Calculated properties

With HISS, we obtain for MgTi2 (#139) a unit cell volume (Z = 2) of 112.0 Å³.